Simulation summary

Within r²SCAN, Ba2Ni4Ga3Ge (P-4m2) is found to have a real relative permittivity (n² − k²) at 633 nm of -6.9 and an imaginary part of the relative permittivity at 633 nm of 12.